{"compound": "Ti3Co4SnSi2", "space_group": "P3m1, no. 156", "method": "DFT-r2SCAN", "density [g/cm³]": 6.66, "energy above competing phases [meV/atom]": 42, "cohesive energy [eV/atom]": 5.14}
{"compound": "VMnOsGe", "space_group": "F-43m", "method": "DFT-r2SCAN", "density [g/cm³]": 12.04, "energy above competing phases [meV/atom]": 95, "cohesive energy [eV/atom]": 5.13, "states at Fermi level [per eV per atom]": 0.18}
{"compound": "Mg(OH)2·H2O", "space_group": "Cc, no. 9", "method": "r²SCAN+D3", "density [g/cm³]": 2.34}
{"compound": "AlTi3CN3", "space_group": "Pm-3m, no. 221", "method": "DFT-r2SCAN", "density [g/cm³]": 4.95, "cohesive energy [eV/atom]": 6.44, "states at Fermi level [per eV per atom]": 0.28}